According to DFT (r2SCAN), Li4ReO5 [P-1] has an effective valence band density of states (300 K) of 6.7e+20 cm^-3, a VB1–VB2 splitting in the spin channel of the VBM of 0.00 eV and an energy separation between the spin-up and spin-down valence-band maxima of 2.46 eV.